Computed values

formula  method  remark  result
film of cubic Al(111) on trigonal La₂O₂S(011̄1)  r²SCAN+rVV10 with HSE06 band edges  this method failed a lab check: a barrier's change between two metals on one substrate  n-type barrier height 0.898 eV; p-type barrier height 3.19 eV
Ni(111) on LiF(001) (rock salt structure)  r²SCAN+rVV10 with HSE06 band edges  -  n-type barrier height 6.44 eV
film of orthorhombic Nb₂C(011) on monoclinic Ca₃WO₆(001)  r²SCAN+rVV10 with HSE06 band edges  this method failed a lab check: a barrier's change between two metals on one substrate  n-type barrier height 0.599 eV; p-type barrier height 4.02 eV
monolayer MoSe2 on Al(111)  r²SCAN+rVV10 with HSE06 band edges  this method failed a lab check: a barrier's change between two contacts, against spectra  n-type barrier height 0.492 eV; p-type barrier height 1.31 eV
Y₃Au₂ contact on Ge(110)  r²SCAN with HSE06 band edges  this method failed its lab check  n-type barrier height 0.37 eV; p-type barrier height 0.28 eV
Ir contact on AlGaN₂(101̄0)  r²SCAN with HSE06 band edges  this method failed its lab check  n-type barrier height 2.34 eV; p-type barrier height 1.84 eV
Y₃Si₅ contact on InGaAs₂(001)  r²SCAN with HSE06 band edges  this method failed a lab check: a barrier's change between two contacts on one III–V crystal; this method failed a lab check: a barrier's change between two nitrides or other such compounds on Si or Ge  n-type barrier height -0.36 eV; p-type barrier height 0.88 eV
film of tetragonal Ni₃P(101) on orthorhombic SrCaSi(100)  r²SCAN+rVV10 with HSE06 band edges  this method failed a lab check: a barrier's change between two metals on one substrate  n-type barrier height 0.58 eV; p-type barrier height 0.26 eV
film of tetragonal HfSiS(001) on cubic BeS(100)  r²SCAN+rVV10 with HSE06 band edges  this method failed a lab check: a barrier's change between two metals on one substrate  n-type barrier height 2.55 eV; p-type barrier height 1.52 eV
Ca₂N contact on GaN(101̄0)  r²SCAN with HSE06 band edges  this method failed its lab check  n-type barrier height 1.16 eV; p-type barrier height 1.99 eV
film of tetragonal MnPt(001) on tetragonal InGaAs₂(001) [zincblende (100)]  r²SCAN+rVV10 with HSE06 band edges  this method failed a lab check: a barrier's change between two metals on one substrate  n-type barrier height 0.47 eV; p-type barrier height 0.09 eV
Ba contact on AlSb(110)  r²SCAN with HSE06 band edges  this method failed a lab check: a barrier's change between two contacts on one III–V crystal; this method failed a lab check: a barrier's change between two nitrides or other such compounds on Si or Ge  n-type barrier height 0.84 eV; p-type barrier height 0.73 eV